{"compound": "Li2Tl(CO3)(PO4)", "space_group": "P21/m", "method": "DFT-HSE06", "computed least direct gap [eV]": 3.48, "computed band gap with spin-orbit coupling [eV]": 3.34, "computed least direct gap with spin-orbit coupling [eV]": 3.50}
{"compound": "NbLi7O6", "space_group": "R3, No. 146", "system": "F_O, Wyckoff position 9b at (0.05, 0.68, 0.1), most favourable chemical potential limit for the defect", "method": "r2SCAN with HSE06 band edges", "remark": "further charges may be stable; The perfect crystal gains by a distortion that a defect or a carrier set off in another calculation, so it is probably unstable at 0 K, and these numbers are for the undistorted form", "formation energy with Fermi level at valence band top (charge +1) [eV]": -3.03, "formation energy with Fermi level at valence band top (charge 0) [eV]": 1.30}
{"compound": "amorphous Ge36Si31Te33", "method": "r2SCAN with HSE06's shift", "remark": "a learned potential made the glass", "refractive index at 1550 nm": 4.221}
{"compound": "HgBa3Na2As2S2", "space_group": "P-3m1, No. 164", "method": "DFT-HSE06", "computed least direct gap [eV]": 1.80, "computed band gap with spin-orbit coupling [eV]": 1.42}
{"compound": "Cu2O", "space_group": "Fd-3m, No. 227", "system": "electron transport", "method": "r2SCAN with spin–orbit coupling", "remark": "The undoped crystal's own electrons and holes change the coefficient by 10 μV/K or more up to 10¹⁸ per cm³ at 900 K, and the second set's often at heavier doping and lower temperature too. Those values hang on the gap, and on giving electrons and holes the same relaxation time. r2SCAN usually makes a gap too narrow. HSE06 gives these bands a gap of 2.55 eV", "highest power factor over relaxation time (300 K) [×10¹⁰ W/(m K² s)]": 4.3, "highest power factor over relaxation time (600 K) [×10¹⁰ W/(m K² s)]": 12, "highest power factor over relaxation time (900 K) [×10¹⁰ W/(m K² s)]": 22}
{"compound": "V5Ru", "space_group": "Cmmm", "system": "-1.5% biaxial strain in the (100) plane", "method": "DFT-HSE06", "lowest optical phonon at the zone centre (negative if imaginary) [cm⁻¹]": 205.5}
{"compound": "InAsO4", "space_group": "Pnma", "method": "DFT-r2SCAN", "gap slope with pressure [meV/GPa]": 51.7, "computed gap slope with log volume [eV]": -4.19, "hydrostatic bulk modulus [GPa]": 81.1}
{"compound": "GaZr2P3O12(11-20) surface", "space_group": "R-3c, No. 167", "system": "terminated by 2 O, with a half-occupied layer of O, P, a half-occupied layer of O, 2 P, 2 O and 4 O beneath", "method": "DFT-r2SCAN", "outer atoms move out from slab middle (O) [Å]": -0.12}
{"compound": "Pd3PtSr2", "space_group": "R-3m, No. 166", "system": "(10-10) in-plane biaxial strain of +0.8%", "method": "PET-MAD-S 1.6 (machine-learned potential)", "energy relative to the unstrained cell [meV/atom]": 1.070, "mean in-plane stress, positive in tension [GPa]": 1.113}
{"compound": "ZrY3As4", "space_group": "Cmmm, No. 65", "method": "DFT-r2SCAN", "volume [Å³/atom]": 23.4}
{"compound": "orpiment (As2S3)", "experimental value": "formation enthalpy -96.2 kJ/mol (orpiment, 298.15 K)", "method": "MS2", "formation energy [eV/atom]": -0.18}
{"compound": "AlPt2Pa", "space_group": "P63/mmc, No. 194", "method": "DFT-r2SCAN", "magnetic moment [μB/atom]": 0.00}
{"compound": "Lu2Li4O5", "space_group": "Cmmm, No. 65", "method": "DFT-r2SCAN", "energy above hull [meV/atom]": 57, "cohesive energy [eV/atom]": 5.45, "density [g/cm³]": 5.94}
{"compound": "ordered Ni3Ge0.25Si0.75", "space_group": "P4/mmm, No. 123", "method": "DFT-r2SCAN", "formation energy [eV/atom]": -0.39}
{"compound": "Cu7Ir", "space_group": "Fm-3m, No. 225", "method": "PET-OMat-S (machine-learned potential)", "lowest optical phonon at the zone centre (negative if imaginary) [cm⁻¹]": 91.89}
{"compound": "PtS2", "space_group": "R-3m, No. 166", "system": "at 2 GPa", "method": "evGW0@PBEsol", "computed smallest direct gap [eV]": 2.017}